Simulation summary

[r²SCAN] Cu2Si (Cm): L* value = 85, redness (a*) = -2, b* = 1, chroma in the CIE L*a*b* colour space = 2
[r²SCAN] Ga3Pt4Y2Ge (P-4m2): L* value = 80, redness (a*) = -2, b* = 14, chroma in the CIE L*a*b* colour space = 14
[r²SCAN] MoScN2 (R-3m): L* value = 74, redness (a*) = 6, b* = 2, chroma in the CIE L*a*b* colour space = 7
[r²SCAN] Ti3CrRh2 (P4/mmm): L* value = 76, redness (a*) = 2, b* = -1, chroma in the CIE L*a*b* colour space = 2
[r²SCAN] Ni3CuAl2 (Cmmm): L* value = 79, redness (a*) = 1, b* = 12, chroma in the CIE L*a*b* colour space = 12
[r²SCAN] Zn2La2Si (C2/m): L* value = 77, redness (a*) = -2, b* = 4, chroma in the CIE L*a*b* colour space = 4
[r²SCAN] AcPtAl2Ge (I4mm): L* value = 78, redness (a*) = -1, b* = 2, chroma in the CIE L*a*b* colour space = 2
[r²SCAN] Ni6LaAs4 (P-6m2): L* value = 73, redness (a*) = 0.00, b* = 5, chroma in the CIE L*a*b* colour space = 5
[r²SCAN] Ga4Co5Ge (P4/mmm): L* value = 74, redness (a*) = -1, chroma in the CIE L*a*b* colour space = 4
[r²SCAN] SrPtZnGa2 (I-4m2): L* value = 80, redness (a*) = 5, b* = 12, chroma in the CIE L*a*b* colour space = 13
[r²SCAN] Rh2RuScB (P4/mmm): L* value = 77, redness (a*) = 0.00, b* = -6, chroma in the CIE L*a*b* colour space = 6
[r²SCAN] AlSr3Ge3 (C2/m): L* value = 72, redness (a*) = 0.00, b* = -1, chroma in the CIE L*a*b* colour space = 1
[r²SCAN] WTa2 (P-3m1): L* value = 76, redness (a*) = 1, b* = 1, chroma in the CIE L*a*b* colour space = 2
[r²SCAN] Zn4Y2CaSi4 (Immm): L* value = 75, redness (a*) = -1, b* = 1, chroma in the CIE L*a*b* colour space = 2
[r²SCAN] Ga5Ni2Ti (I4/mmm): L* value = 80, redness (a*) = -2, b* = 0.00, chroma in the CIE L*a*b* colour space = 2
[r²SCAN] V4MoSn (P4/mmm): L* value = 81, redness (a*) = 1, b* = 3, chroma in the CIE L*a*b* colour space = 3